Simulation summary

Crystal; Space group; Theory; Phonon entropy S_ph(50 K) [J/(mol K)]; Phonon entropy S_ph(100 K) [J/(mol K)]; Phonon entropy S_ph(200 K) [J/(mol K)]; Phonon entropy S_ph(298 K) [J/(mol K)]; Phonon entropy S_ph(600 K) [J/(mol K)]; Phonon entropy S_ph(1000 K) [J/(mol K)]
K2O7Se2; No. 15; r2SCAN; 40; 104; 209; 287; 450; 582
bismuth tin sulfide (Bi4SnS7); No. 164; r²SCAN+rVV10; 78; 190; 358; 469; 673; 824
AgBaSSe2Y; No. 63; r²SCAN+rVV10; 33.6; 93.0; 179.4; 235.8; 337.8; 414.0
S3Sb8Se9; No. 2; r²SCAN+rVV10; 144; 350; 640; 828; 1170; 1422
strontium platinum iridium oxide (SrPtIrO6); No. 149; r2SCAN; 18.0; 53.1; 122.4; 182.7; 316.8; 425.7
AsSeSi; No. 52; r²SCAN+rVV10; 12.3; 33.0; 67.2; 92.4; 141.3; 178.8
scandium tin oxide (Sc3SnO); No. 127; r2SCAN; 11.0; 40.0; 98.0; 140.5; 223.0; 286.0
barium praseodymium palladium oxide (BaPr2PdO5); No. 127; r2SCAN; 22.5; 73.8; 167.4; 237.6; 380.7; 491.4